crystal & symmetry & functional & remark & result \\
\hline
La3ScO & Pm-3m & DFT-PBEsol & - & polycrystalline Poisson's ratio ν (Hill average) 0.267; polycrystalline longitudinal sound velocity 4.181 km/s; shear sound speed (polycrystalline) 2.356 km/s; elastic Debye temperature θ$_D$ 264.6 K \\
KCs$_2$AsF$_6$ & No. 225 & vdW-DF3-opt1 & - & polycrystalline Poisson's ratio ν (Hill average) 0.298; polycrystalline longitudinal sound velocity 3.876 km/s; shear sound speed (polycrystalline) 2.079 km/s; elastic Debye temperature θ$_D$ 258.1 K \\
ordered Si$_{0.5}$Ge$_{0.5}$O$_2$ & No. 65 & DFT-PBEsol & doubtful: two programs disagree under PBEsol & polycrystalline Poisson's ratio ν (Hill average) 0.238; polycrystalline longitudinal sound velocity 9.580 km/s \\
Ta-Ru compound Ta$_7$Ru & No. 229 & DFT-PBEsol & - & polycrystalline Poisson's ratio ν (Hill average) 0.389; polycrystalline longitudinal sound velocity 4.172 km/s; shear sound speed (polycrystalline) 1.778 km/s; elastic Debye temperature θ$_D$ 232.7 K \\
Ba-Co compound Ba$_4$Co & No. 221 & DFT-HSE06 & - & polycrystalline Poisson's ratio ν (Hill average) 0.201; polycrystalline longitudinal sound velocity 2.457 km/s; shear sound speed (polycrystalline) 1.504 km/s; elastic Debye temperature θ$_D$ 135.7 K \\
pyrite-type SnN$_2$ & - & DFT-r2SCAN & - & polycrystalline Poisson's ratio ν (Hill average) 0.201; polycrystalline longitudinal sound velocity 7.574 km/s; shear sound speed (polycrystalline) 4.634 km/s; elastic Debye temperature θ$_D$ 684.9 K \\